formula & symmetry & system & theory & E$_{vac}$ − E$_F$ [eV] \\
\hline
intermetallic Ba$_2$IrCuAl$_4$ & Amm2 & (100) surface plane, Al-terminated, with BaIr beneath & r2SCAN meta-GGA & 3.3 \\